Computed values

## tetragonal Ni4PdAlAs [P4/mmm]
r2SCAN meta-GGA results
bulk modulus B$_0$: 186 GPa

## NbMo$_6$Cr [No. 38]
r2SCAN meta-GGA results
bulk modulus B$_0$: 243 GPa

## CdI2-type silicon disulfide [No. 164]
r2SCAN+rVV10 results
bulk modulus B$_0$: 46 GPa

## ScSb$_3$Te$_6$ [No. 166]
r2SCAN+rVV10 results
bulk modulus B$_0$: 30 GPa

## Ba$_4$Pd$_3$Si [No. 25]
r2SCAN meta-GGA results
bulk modulus B$_0$: 28 GPa

## Rh$_3$CoGa$_2$ [No. 164]
GGA-PBEsol results
bulk modulus B$_0$: 223 GPa

## BaCaAu2In [I-4m2]
r2SCAN meta-GGA results
bulk modulus B$_0$: 49 GPa

## SrAgAs [Immm]
r2SCAN meta-GGA results
bulk modulus B$_0$: 52 GPa

## YPdCuZn [No. 160]
r2SCAN meta-GGA results
bulk modulus B$_0$: 88 GPa

## Cd2SeS [P3m1], 3 + 3 superlattice
GGA-PBEsol results
bulk modulus B$_0$: 56 GPa

## SrZn2F6 [P-31m]
r2SCAN meta-GGA results
bulk modulus B$_0$: 75 GPa

## CoAg3 [Pm-3m]
r2SCAN meta-GGA results
bulk modulus B$_0$: 111 GPa